DFT results

According to MACE-MPA-0 (machine-learned potential), Pt3Cu7 [Amm2] has a unit cell volume (20 atoms) of 263.1 Å³.
According to r2SCAN+rVV10, RbBr2Cl [R3m] has a volume of the unit cell (hexagonal axes, 12 atoms) of 376.2 Å³.
At the PET-OMat-S (machine-learned potential) level, Mg5CdSe6 [Cm] shows a volume of the conventional unit cell of 658.1 Å³, a number of formula units Z of 2 and a volume per atom of 27.42 Å³.
According to r2SCAN meta-GGA, InRuO4 [P21/c] has a cell volume V (Z = 4) of 278.4 Å³.